Simulation summary

Formula & Space group & Functional & Result \\
\hline
B$_{5}$N$_{4}$As & I$\bar{4}$m2 & PET-OMat-S (machine-learned potential) & cell volume V 143.8 Å³; number of atoms in the cell 20 \\
Ni$_{2}$MoO$_{6}$ & P$\bar{3}$ & r²SCAN+U & unit cell volume (36 atoms) 468.7 Å³ \\
CSi$_{7}$ & Pmm2 & GFN1-xTB (tight binding) & volume of the unit cell (8 atoms) 150.5 Å³ \\
Ir$_{2}$ZnSi & P4/mmm & r2SCAN meta-GGA & cell volume 53.36 Å³; number of atoms in the cell 4; volume per atom 13.34 Å³ \\
Ta$_{2}$Ni$_{4}$Al$_{5}$Ge & I4/mmm & HSE06 hybrid DFT & cell volume V 320.6 Å³; number of atoms in the cell 24 \\
NO & Cmcm & r²SCAN+D4 & unit cell volume (Z = 8) 260.8 Å³ \\
CsYCdCl$_{6}$ & P312 & HSE06 hybrid DFT & cell volume 321.8 Å³; number of atoms in the cell 9 \\
ZnGaAlSe$_{2}$TeS & P1 & DFT (PBEsol) & cell volume 511.4 Å³; number of atoms in the cell 21 \\